When ScZrCu (I4mm) is calculated with r²SCAN, the m(Sc) is 0.14 μB and the m(Zr) is 0.19 μB.
We ran r²SCAN with HSE06 band edges on Cl_O in andalusite (Al₂SiO₅) (Wyckoff position 4g (0.42, 0.64, 0), chemical potential limit giving the lowest defect formation energy) and found that its E_form (E_F at midgap) is 1.55 eV.